Computed values

Ta₂AlC MAX phase in No. 194
functional: DFT (r2SCAN)
remark: +1.05 eV on another face
r²SCAN adsorption energy difference ΔE_H − ΔE_OH: 0.75 eV